Computed values

Task: estimate the LAK result for eitelite Na<sub>2</sub>MgC<sub>2</sub>O<sub>6</sub>.
Answer: unit cell volume (hexagonal axes, 33 atoms) 338.1 Å³

Q: What does DFT (LDA) give for vacancy-ordered double perovskite Cs<sub>2</sub>SnBr<sub>6</sub>?
A: The volume of the conventional unit cell (36 atoms) is 1156 Å³.

Q: What does DFT-r2SCAN give for TiCoAl<sub>2</sub> in R-3m?
A: The unit-cell volume (hexagonal axes) is 174.6 Å³, the number of atoms in the cell is 12 and the volume per atom is 14.55 Å³.

Task: estimate the DFT-r2SCAN result for FeCoNi3 in Cmcm.
Answer: cell volume V (20 atoms) 216.4 Å³ and volume per atom 10.82 Å³

Q: What does HSE06+D3 give for Ba<sub>5</sub>Ta<sub>4</sub>O<sub>15</sub> in P-3m1?
A: The volume of the conventional unit cell is 334.1 Å³ and the number of atoms in the cell is 24.

Q: What does DFT-r2SCAN give for HgCdO<sub>2</sub> in C2/m?
A: The cell volume (8 atoms) is 129.0 Å³.

Task: estimate the PET-OMat-S (machine-learned potential) result for CsK<sub>4</sub>CuBi<sub>2</sub> in R-3m.
Answer: cell volume V (hexagonal axes) 982.4 Å³ and number of formula units Z 3

Task: estimate the PET-OMat-S (machine-learned potential) result for Fe<sub>2</sub>PdCo<sub>3</sub>Ni<sub>3</sub> in P31m.
Answer: unit cell volume 100.9 Å³ and number of atoms in the cell 9

Task: estimate the PET-OMat-S (machine-learned potential) result for CaZn<sub>2</sub>P in Cm.
Answer: cell volume 166.9 Å³ and number of formula units Z 2

Task: estimate the r2SCAN+rVV10 result for Pd<sub>2</sub>AgSn in Fm-3m.
Answer: unit-cell volume (Z = 4) 263.5 Å³

Q: What does vdW-DF3-opt2 give for K<sub>2</sub>MgC<sub>2</sub>O<sub>6</sub> in R-3m?
A: The volume of the unit cell (hexagonal axes, Z = 3) is 392.9 Å³.

Task: estimate the MS2 result for Ti<sub>2</sub>MoAu in Fm-3m.
Answer: cell volume 254.3 Å³ and number of atoms in the cell 16

Task: estimate the rev-vdW-DF2 result for TaMoSe4 in P-6m2.
Answer: volume of the unit cell (6 atoms) 130.0 Å³

Task: estimate the PET-MAD-S 1.6 (machine-learned potential) result for PdGe in P6<sub>3</sub>/mmc.
Answer: volume of the conventional unit cell (Z = 2) 80.69 Å³

Task: estimate the DFT-PBEsol result for Cu<sub>3</sub>PBi in P-6m2.
Answer: volume of the conventional unit cell 97.07 Å³ and number of atoms in the cell 5

Q: What does MACE-MPA-0 (machine-learned potential) give for LiZrCoSi in F-43m?
A: The volume of the conventional unit cell is 210.8 Å³ and the number of formula units Z is 4.